{"compound": "Ag3Cs2I7", "space_group": "Pm", "system": "gap: HSE06, wavelength: 589, thickness: 500", "method": "r2SCAN with spin-orbit coupling, by independent particles and with the shift to HSE06's gap, where absorption reaches 1 per μm", "remark": "by direct transitions alone, 0.17 eV above the indirect gap", "photon energy at which the absorption coefficient reaches 1 μm⁻¹ with spin-orbit coupling [eV]": 1.49}